Computed values

Calculations on a tetragonal CaBiO2I(100) slab [I4mm] (t_film = 8.0 Å) with hybrid DFT (HSE06) yield a surface electron affinity of 2.69 eV. Calculations on a tetragonal SrSnO3(110) slab [I4/mcm] (top layer Sr2O2, then O, from the bulk band edges) with DFT (r2SCAN) yield a surface electron affinity of 2.15 eV. With hybrid DFT (HSE06), we obtain for a monoclinic Na3GaB4O9(100) slab [P21/m] (top layer Na, then 2 O, from the bulk band edges) a surface electron affinity of 0.15 eV. With hybrid DFT (HSE06), we obtain for a hexagonal NaNbS2(0001) slab [P63/mmc] (top layer a half-occupied layer of Na, then S, from the bulk band edges) (remark: The ionisation energy lies outside the usual range, so it may be wrong) a surface electron affinity of 0.60 eV. Calculations on a tetragonal ordered Sn0.25Ge0.5Si0.25(101) slab [I-42d] (top layer Sn, then Ge, from the bulk band edges) with DFT (r2SCAN) yield a surface electron affinity of 3.66 eV. With hybrid DFT (HSE06), we obtain for a monoclinic Ba8Ni6N7(010) slab [C2/c] (top layer 2 Ba, then 2 N, from the bulk band edges) a surface electron affinity of 1.96 eV. With DFT (r2SCAN), we obtain for a triclinic TiNbSbO6(01-1) slab [P-1] (top layer O (out of NbO), then O, O, Nb (out of NbO) and Sb, from the bulk band edges) a surface electron affinity of 5.02 eV. With hybrid DFT (HSE06), we obtain for a monoclinic LaEr3S6(100) slab [P21/m] (top layer S, then Er, S and S, from the bulk band edges) (remark: 4f levels left out) a surface electron affinity of 3.92 eV. With hybrid DFT (HSE06), we obtain for a hexagonal BaAl2O4(0001) slab [P6322] (top layer Al, then 3 O, from the bulk band edges) a surface electron affinity of 1.48 eV. Calculations on an orthorhombic BaSrMnSe3(101) slab [Pnma] (top layer Mn, then 3 Se, from the bulk band edges) with hybrid DFT (HSE06) yield a surface electron affinity of 2.84 eV. With hybrid DFT (HSE06), we obtain for a monoclinic RbO3(10-1) slab [P21/c] (top layer O, then Rb, from the bulk band edges) a surface electron affinity of 2.71 eV. With DFT (PBEsol), we obtain for the (100) surface of Si3C2Ge [Pmn21] (9.3 Å film) a surface electron affinity of 4.83 eV.